Simulation summary

[optB88-vdW] CdSnSe2 in P63mc (remark: doubtful: it includes the strain energy of another functional's geometry): ΔHf = -0.34 eV atom⁻¹
[DFT-r2SCAN] CuAl2-type NiZr2, V_Zr⁰, Zr-rich (remark: ends as Ni on Zr's site beside a vacancy of Ni): ΔEf without atomic relaxation = 3.28 eV, change in total magnetic moment = 0.0 μB
[DFT-r2SCAN] Sc6GeP2S3 in C2/m: interband ε2 at 0.5 eV = 5.2, interband ε2 at 0.75 eV = 3.6, interband ε2 at 1 eV = 4.3, interband ε2 at 1.25 eV = 5.6, interband ε2 at 1.5 eV = 6.6, interband ε2 at 2 eV = 9.5
[DFT-r2SCAN] Cr4MnCuSe8 in F-43m: phonon contribution to the Helmholtz free energy (T = 50 K) = 31 meV/atom, phonon contribution to the Helmholtz free energy (T = 100 K) = 28 meV/atom, phonon contribution to the Helmholtz free energy (T = 200 K) = 10 meV/atom, phonon contribution to the Helmholtz free energy (T = 298 K) = -19 meV/atom, phonon contribution to the Helmholtz free energy (T = 600 K) = -151 meV/atom, phonon contribution to the Helmholtz free energy (T = 1000 K) = -385 meV/atom